formula & space group & theory & remark & ΔH$_{mix}$ relative to CaS (Fm$\bar{3}$m) and CaTe (Fm$\bar{3}$m) [meV per atom] \\
\hline
ordered CaTe$_{0.25}$S$_{0.75}$ & No. 221 & DFT-LDA & doubtful: it includes the strain energy of another functional's geometry & 97.72 \\